| formula | space group | theory | result |
|---|---|---|---|
| Ag2Zn2Ca | I4/mmm | DFT-PBEsol | cell volume 194.3 Å³; number of atoms in the cell 10 |
| corundum-type diindium trioxide | R-3c | hybrid DFT (HSE06) | unit cell volume (hexagonal axes, Z = 6) 382.1 Å³ |
| AlCuAg2 | Imm2 | PET-OMat-S (machine-learned potential) | cell volume 124.3 Å³; number of atoms in the cell 8 |
| titanium(III) nitride | - | DFT (LDA) | cell volume V (Z = 4) 72.59 Å³ |
| AlAuZr | F-43m | LAK | unit cell volume (12 atoms) 255.8 Å³; volume per atom 21.32 Å³ |
| MgNdFrPo3 | Cmcm | r2SCAN+rVV10 | unit cell volume (Z = 4) 997.2 Å³; volume per atom 41.55 Å³ |
| Sn2HfBr8 | C2/m | rev-vdW-DF2 | conventional cell volume 743.0 Å³; number of atoms in the cell 22; volume per atom 33.77 Å³ |
| gallium(III) antimonide | - | PBE+D3(BJ) | cell volume V (Z = 4) 233.8 Å³ |
| Sn2MgAg2Cl8 | C2/m | r2SCAN+rVV10 | unit cell volume 661.2 Å³; number of atoms in the cell 26 |
| KCs5H4F2 | C2/m | DFT-PBEsol | volume of the conventional unit cell 662.2 Å³; number of atoms in the cell 24 |
| mullite-type Ga4Bi2O9 | - | DFT (r2SCAN) | cell volume V 392.7 Å³; number of formula units Z 2 |
| Mg3HgZn3O7 | R3m | DFT-PBEsol | volume of the unit cell (hexagonal axes, 42 atoms) 526.0 Å³ |
| MgCdZn5O7 | R3m | PBEsol+U | volume of the conventional unit cell (hexagonal axes, 42 atoms) 483.7 Å³; volume per atom 11.52 Å³ |
| A15 BiNb3 | - | hybrid DFT (HSE06) | unit cell volume (8 atoms) 150.9 Å³ |
| AuLaS2O | P21 | DFT (r2SCAN) | unit-cell volume 230.5 Å³; number of formula units Z 2 |
| HfTe | R-3m | r2SCAN+rVV10 | unit cell volume (hexagonal axes) 327.2 Å³; number of atoms in the cell 12 |
| AuGeAs2 | C2/m | DFT-PBEsol | cell volume V 156.3 Å³; number of atoms in the cell 8; volume per atom 19.54 Å³ |
| Mg4Se3S | R3m | DFT (r2SCAN) | conventional cell volume (hexagonal axes) 608.4 Å³; number of formula units Z 3 |
| Sn2Ni2La | I4/mmm | DFT-PBE | unit cell volume (10 atoms) 212.2 Å³ |
| Ba2SrLu2O5Te | I4/mmm | hybrid DFT (HSE06) | unit cell volume 874.8 Å³; number of atoms in the cell 44 |
| PdSe2O5 | C2/c | r2SCAN+rVV10 | conventional cell volume (32 atoms) 458.9 Å³; volume per atom 14.34 Å³ |
| Li3Pb | Fm-3m | PET-OMAD-S (machine-learned potential) | unit-cell volume (Z = 4) 289.4 Å³; volume per atom 18.09 Å³ |
| Sn2CaBaSb4 | P21/m | DFT (r2SCAN) | unit cell volume 2682 Å³; number of formula units Z 10 |
| AlGaAs2 | P3m1 | DFT-PBE | conventional cell volume (4 atoms) 94.56 Å³ |